Calculated properties

compound  symmetry  method  remark  result  expt.
H2Si3CO5  Cm  r2SCAN+rVV10  -  density 1.78 g/cm³; cohesive energy 5.86 eV/atom  -
MgZn4Se2Te3  R3m  r2SCAN meta-GGA  -  density 5.067 g/cm³; mean distance to the nearest neighbour 2.558 Å; lattice constant a 4.236 Å; lattice constant c 52.28 Å; mean distance from the Zn site to its 4 nearest neighbours 2.574 Å  -
Ba2SiS4  Pnma  r2SCAN meta-GGA  -  density 3.85 g/cm³; energy above competing phases 8 meV/atom; cohesive energy 4.81 eV/atom  density = 3.936 g/cm³ (orthorhombic, single crystal, X-ray density)
amorphous Si81La19 oxynitride with 16% N  -  r2SCAN+rVV10  a learned potential made the glass  density 3.300 g/cm³; Young's modulus 81.466 GPa; mean coordination of the cations 4.493; mean bond length 1.895 Å; formation energy -2.778 eV/atom  -
amorphous Nb34Zr30Y20Sc16 oxide  -  r2SCAN+rVV10  a learned potential made the glass  density 5.01 g/cm³  -
As4 Co1 La2  Pm  r2SCAN meta-GGA  -  density 6.48 g/cm³; energy above competing phases 173 meV/atom; cohesive energy 4.43 eV/atom; states at Fermi level 0.36 per eV per atom  -